First-principles data

* TiMnRuSb (space group F-43m): DFT (r2SCAN) (remark: signs depend on the cell's orientation) piezoelectric charge coefficient d14 -1.8 pC/N
* CaLuAl3O7 (space group P21): DFT (r2SCAN) main component V_zz of the EFG tensor at Ca -4.29 ×10²¹ V/m², electric field gradient asymmetry η at the calcium nucleus 0.19, unsigned quadrupole coupling constant (QCC) of Ca 4.23 MHz, highest Ca NQR frequency 0.902 MHz, main component V_zz of the EFG tensor at Lu -24.2 ×10²¹ V/m², electric field gradient asymmetry η at the lutetium nucleus 0.13
* MoMnAl2 (space group P4mm): DFT (r2SCAN) magnetization M 0.00 μB/atom
* BaSr2MnS4 (space group Cmcm): hybrid DFT (HSE06) electronic dielectric constant 4.51, n 2.12, birefringence Δn 0.028, optical reflectivity at photon energies below E_g 0.130, high-frequency polarizability α_∞ 27.5 Å³ per formula unit
* Cu2ZnO4 (space group R3m), neutral O monovacancy (VO) (site 2 of 4), 28-atom host supercell, chemical potentials taken from the elemental phases: DFT (LDA) (remark: doubtful: it includes the strain energy of another functional's geometry) ΔE_f 0.75 eV
* Al2SnO4 (space group Ama2): DFT (r2SCAN) valence-band Fröhlich constant 5.48, binding energy of the hole polaron 310 meV, average longitudinal optical (LO) phonon energy 52 meV
* Ti6FeZn (space group I4/mmm): DFT (r2SCAN) N(E_F) 1.02 per eV per atom
* RbBeCl3 (space group Cmc21): PBEsol+D3(BJ) one-third of the trace of the high-frequency dielectric tensor 2.563, polarization-averaged long-wavelength refractive index 1.601
* BeCdGe2Sb4 (space group I-4), (121) surface: DFT (r2SCAN) surface formation energy 0.55 J/m²
* LaYNi2Ga2 (space group P-3m1): DFT (r2SCAN) formation energy from the elements -0.57 eV/atom
* Er3Si5/Si (111) Schottky junction, with interfacial Sr: r²SCAN with HSE06 band edges (remark: this method failed its lab check; 4f levels left out) Schottky barrier height for electrons 0.38 eV, Schottky barrier height for holes 0.74 eV
* A15 Ti3Sb: DFT (r2SCAN) elastic tensor component C11 238 GPa, elastic tensor component C12 61.5 GPa, elastic tensor component C44 51.9 GPa
* Sn(100) on ZnF2(100) (rutile structure): r²SCAN+rVV10 (remark: this method failed a lab check: a work of adhesion's change between two substrates) reversible work per unit area to separate the interface into two free surfaces 0.27 J/m², work of adhesion (lesser of the work of separation and twice the metal surface energy) 0.27 J/m², Young–Dupré contact angle 123 degrees
* K3Sc3Se2STe3 (space group Cm): hybrid DFT (HSE06) (remark: doubtful: it includes the strain energy of another functional's geometry) KScSeTe–KScSTe mixing energy (R3m endmembers as reference) 0.594 meV per atom
* I4/mmm PbF4(001) on P21/c Ag2SiS3(001): r²SCAN+rVV10 with HSE06 band edges E_v(PbF4) - E_v(Ag2SiS3) -2.80 eV, E_c(PbF4) - E_c(Ag2SiS3) -1.55 eV
* Ba6RhCuAu2 (space group R3): DFT (r2SCAN) plasma energy 1.61 eV, rms band velocity at the Fermi level 2.89 ×10⁵ m/s, ρλ 58.9 ×10⁻¹⁶ Ω m², minimum unscreened plasma frequency 1.51 eV, maximum plasma frequency 1.80 eV, best-axis ρλ 50.1 ×10⁻¹⁶ Ω m²